Calculated properties

compound & space group & method & cell volume (20 atoms) [Å³] & volume per atom [Å³] \\
\hline
Sr2CaMgCd2Sb2As2 & Cm & HSE06 hybrid DFT & 558.7 & 27.93 \\